Task: estimate the r2SCAN + SOC result for CaMn2Si2C (space group P4/mmm).
Answer: magnetic anisotropy constant 0.46 MJ/m³ and magnetic anisotropy energy 0.12 meV per magnetic atom

Task: estimate the r2SCAN + SOC result for orthorhombic FeRh<sub>2</sub>Sb<sub>2</sub>Sc (space group Pmn2<sub>1</sub>).
Answer: magnetic anisotropy constant 0.37 MJ/m³, magnetic anisotropy energy 0.27 meV per magnetic atom, magnetic anisotropy field 3.1 T, magnetic hardness parameter 2.24, bound on the energy product 19 kJ/m³ and spin magnetisation 0.31 T

Task: estimate the r2SCAN + SOC result for Sc2MnPtC (space group P4/mmm).
Answer: magnetic anisotropy constant 0.44 MJ/m³ and magnetic anisotropy energy 0.21 meV per magnetic atom

Task: estimate the r2SCAN + SOC result for hexagonal As<sub>2</sub>CrHf<sub>6</sub> (space group P-62m).
Answer: magnetic anisotropy constant 0.30 MJ/m³ and magnetic anisotropy energy 0.32 meV per magnetic atom